Computed values

With PBEsol + spin-orbit coupling, we obtain for ZnPtRuHf (space group F4̄3m, #216) a Tc with μ* = 0.10 of 0.00 K and a Tc with μ* = 0.16 of 0.00 K.

With PBEsol, we obtain for Co₄Sc₅Si₁₀ (space group P4/mbm, #127) a Tc with μ* = 0.10 of 3.6 K and a Tc with μ* = 0.16 of 1.3 K.